formula; symmetry; system; functional; remark; result
BaSc2Bi2O; P4/mmm; -; r2SCAN+rVV10; -; "NN Sc–O separation 2.19 angstrom; NN Sc–Bi separation 3.04 angstrom; NN Ba–Bi separation 3.65 angstrom"
K3PaSn2O6; P-3m1; -; r2SCAN; -; formation energy per atom -2.35 eV/atom
BaZn2As2; P-3m1; -; LDA; doubtful: the gap is so narrow that the bands may be crossed or inverted; computed lowest direct band-gap energy E_dir 0.158 eV
Ca6Au5P; Immm; -; r2SCAN; -; "occupation n_5d per Au atom 9.9; DOS-weighted average of E − EF over occupied Au 5d states -4.73 eV; occupation n_3p per P atom 4.9; DOS-weighted average of E − EF over occupied P 3p states -2.38 eV"
Ti5Se4; I4/m; -; r2SCAN; -; "mean Bader basin volume V_Bader of Ti 11.8 Å^3; mean Bader basin volume V_Bader of Se 26.7 Å^3"
MnAu6Sn; C2/m; -; r2SCAN; -; "average partial charge on manganese by Bader partitioning 1.09 e; average partial charge on gold by Bader partitioning -0.32 e; average partial charge on tin by Bader partitioning 0.83 e"
In3TeSe3; R-3; at T = 300 K; r2SCAN+rVV10; -; "ω at 50% κph accumulation (100 nm grains) 31 1/cm; ω at 90% κph accumulation (100 nm grains) 72 1/cm"
As2Te2S; R-3m; orbitals: As S Te; r2SCAN+D3; -; "E_exfol 22.0 meV/Å²; monolayer VBM As(s) fraction 17 %; relative As-p weight at the valence band edge of the isolated layer 3 %; monolayer VBM S(s) fraction 0.00 %; relative S-p weight at the valence band edge of the isolated layer 29 %; monolayer VBM Te(s) fraction 0.00 %"
BaLaCuO2(BO3); P4bm; at 300 K; r2SCAN; -; "ω at 50% κph accumulation 53 1/cm; ω at 90% κph accumulation 305 1/cm"
CuHfNS; R-3m; -; HSE06; -; "computed minimum direct energy gap 2.87 eV; computed Eg^SOC 1.79 eV; computed minimum vertical band gap in the presence of SOC 2.82 eV"
Fe4Rh3; I4/mmm; -; r2SCAN; -; "imaginary part of the interband dielectric function at 0.5 eV 43; imaginary part of the interband dielectric function at 0.75 eV 42; imaginary part of the interband dielectric function at 1 eV 40; imaginary part of the interband dielectric function at 1.25 eV 40; imaginary part of the interband dielectric function at 1.5 eV 34; imaginary part of the interband dielectric function at 2 eV 26"
monoclinic Ga2O3; -; N_{O}-V_{Ga} complex; HSE06; "N_O–v_Ga can rearrange into a lower defect; the host may rearrange around v_Ga(-2); v_Ga can rearrange into a lower defect"; binding energy of the complex for Fermi energy at mid-gap (energy cost of separating the pair) 3.50 eV
BaCaMoF7; P2_1/c; -; r2SCAN+U; -; "conduction-band density-of-states effective mass 16 m_0; conduction-band effective DOS at room temperature 1.6e+21 per cm³; splitting between the lowest CB and the next like-spin CB 0.00 eV; E_CBM(opposite spin) − E_CBM 0.00 eV; density-of-states mass md* for holes 21 m_0; effective density of states in the valence band at room temperature 2.5e+21 per cm³"
V2Ir9Cu; P4/mmm; -; r2SCAN; -; "imaginary part of the interband dielectric function at 3 eV 23; imaginary part of the interband dielectric function at 5 eV 8.7"
Sr2CaSbN; P4/mmm; -; r2SCAN+rVV10; -; "m* of holes parallel to the (001) plane 0.32 m_0; hole effective mass along c 0.56 m_0"
CoV(PO4)2; P21/m; -; r2SCAN+U shifted to the HSE06 gap; -; "refractive index along the b axis at 589 nm 1.89; refractive index for 589 nm light polarised at an angle of 28° to the a-axis 1.99; n(589 nm) at 30° from c 2.21"